compound	space group	functional	result
TaVPd₄Ni₂	C222, no. 21	PET-OMat-S (machine-learned potential)	volume of the unit cell (16 atoms) 225.8 Å³; volume per atom 14.11 Å³
SrSnNb₂O₈	C2/m, no. 12	mBEEF	volume of the unit cell (24 atoms) 401.4 Å³
Au2Al	P-62m	r2SCAN	volume of the unit cell 149.0 Å³; number of formula units Z 3
KCu₃S₂	C2/m, no. 12	vdW-DF3-opt2	volume of the unit cell 421.9 Å³; number of atoms in the cell 24